First-principles data

PBEsol+SOC gives CdCuO2 (space group I-42d) a net magnetic moment of 0.23 μB/atom.

r2SCAN meta-GGA predicts that Cu3Mg2TaO6 (space group C2/m) has a net magnetic moment of 0.00 μB/atom.